Computed values

ordered Ti₃RuZn₀.₅Cd₁.₅ (I4mm); r2SCAN-L (remark: doubtful: it includes the strain energy of another functional's geometry); mixing energy relative to Ti₃RuZn₂ and Ti₃RuCd₂ in the P4/mmm structure 56.65 meV/atom